Compound	Symmetry	System	Functional	Magnetization M [μ_B/atom]
orthorhombic GaCo2Nb2	Immm	-	r2SCAN meta-GGA	0.0
trigonal PtSnVS6	P3m1	-	TASK	0.1
orthorhombic Tl2GeO3	Aem2	-	r2SCAN meta-GGA	0.0
monoclinic VCuKCl6	C2	-	r2SCAN+U+rVV10	0.1
MnSb4Se7	C2/m	spins parallel	HSE06 hybrid DFT	0.4
Pb2CrO4	I4/mmm	on the lattice of Ba2CrO4	r2SCAN meta-GGA	0.3
tetragonal MgSr15Ba4	P4/mmm	-	r2SCAN meta-GGA	0.0
CoNi5	F-43m	-	r2SCAN meta-GGA	0.9